First-principles data

We ran r²SCAN on SnGa<sub>3</sub>Zn<sub>4</sub>Sr<sub>2</sub> (P-4m2) (under biaxial strain of +1.2% in the (110) plane) and found that its ε<sub>zz</sub> (z normal to the (110) plane) is -0.959 %.